Computed values

Formula & Symmetry & Theory & Remark & Result \\
\hline
Mn2CoSn & F-43m & PET-OMat-S (machine-learned potential) & - & unit cell volume 220.9 Å³; number of formula units Z 4 \\
B2 TiOs & - & GGA-PBEsol & - & unit cell volume (Z = 1) 28.68 Å³; volume per atom 14.34 Å³ \\
CrSn2 & P6_222 & GGA-PBEsol & not the ground state & unit cell volume (9 atoms) 177.4 Å³ \\
Sr2RuPbO6 & P4/mmm & MACE-MPA-0 (machine-learned potential) & - & unit cell volume (Z = 1) 142.5 Å³ \\